Calculated properties

When Ti2CoNi3Si6 (#38) is calculated with DFT-PBEsol, the cell volume V (Z = 2) is 326.0 Å³.
We ran GFN1-xTB (tight binding) on rutile-type RuO2 and found that its cell volume V is 63.38 Å³, its number of formula units Z is 2 and its volume per atom is 10.56 Å³.
We ran bond-order (force field) on hexagonal CdTe and found that its unit cell volume is 136.4 Å³, its number of formula units Z is 2 and its volume per atom is 34.09 Å³.
When YbGaAl (#164) is calculated with DFT (r2SCAN), the conventional cell volume is 123.6 Å³ and the number of atoms in the cell is 6.
We ran r2SCAN+rVV10 on NbPdTe2 (#14) and found that its cell volume V (Z = 4) is 392.5 Å³.
When RuCuAl4 (#123) is calculated with PET-OMAD-S (machine-learned potential), the cell volume V is 97.76 Å³ and the number of atoms in the cell is 6.
When B2 FeRh (#221) is calculated with DFT (r2SCAN), the cell volume V is 26.82 Å³ and the number of atoms in the cell is 2.
We ran SevenNet-l3i5 (machine-learned potential) on WFe2Ni (I-4m2) and found that its conventional cell volume (8 atoms) is 96.82 Å³.
When Mo is calculated with EAM (force field), the unit cell volume is 31.26 Å³ and the number of atoms in the cell is 2.
When Ni26Bi15S16 (#6) is calculated with r2SCAN+rVV10, the unit cell volume (57 atoms) is 1001 Å³ and the volume per atom is 17.57 Å³.
We ran DFT-PBEsol on La2CoRh3Pt6 (#12) (remark: not the ground state) and found that its cell volume V (Z = 2) is 418.4 Å³.
We ran rev-vdW-DF2 on Sn2MgO3 (#129) and found that its cell volume is 211.5 Å³ and its number of formula units Z is 2.
When RuNiCu3Al5 (P4mm) is calculated with MACE-MPA-0 (machine-learned potential), the volume of the unit cell is 130.1 Å³ and the number of atoms in the cell is 10.
When Sr6ScAl(BO3)6 (#148) is calculated with DFT (r2SCAN), the conventional cell volume (hexagonal axes) is 1130 Å³, the number of atoms in the cell is 96 and the volume per atom is 11.77 Å³.
We ran hybrid DFT (HSE06) on CaV2O6 (C2/m) and found that its cell volume V (18 atoms) is 272.6 Å³.
We ran rVV10 on WReSSe3 (#31) and found that its unit cell volume is 246.4 Å³ and its number of atoms in the cell is 12.
We ran PET-OMat-S+D3(BJ) (machine-learned potential) on GaIn5N6 (#156) and found that its volume of the conventional unit cell is 180.6 Å³ and its number of atoms in the cell is 12.
When Cd3SeTe2 (Cm) is calculated with Stillinger-Weber (force field), the cell volume (Z = 4) is 762.8 Å³.
We ran DFT (r2SCAN) on Sr3Pt3Zn (#63) and found that its cell volume V is 685.7 Å³ and its number of atoms in the cell is 28.
We ran BEEF-vdW on Cd8O2Se5S (#1) and found that its cell volume (Z = 1) is 419.1 Å³.
When CsPbClF2 (#8) is calculated with r2SCAN+rVV10, the volume of the unit cell is 267.5 Å³ and the number of formula units Z is 2.
We ran DFT (r2SCAN) on IrO3 (#167) and found that its unit cell volume (hexagonal axes, Z = 6) is 255.4 Å³.
When K2CuAgHf2S6 (Amm2) is calculated with PET-OMat-S (machine-learned potential), the unit cell volume (Z = 2) is 539.8 Å³.
When CaIrNiP2 (I-4m2) is calculated with DFT (r2SCAN), the unit cell volume is 150.4 Å³ and the number of formula units Z is 2.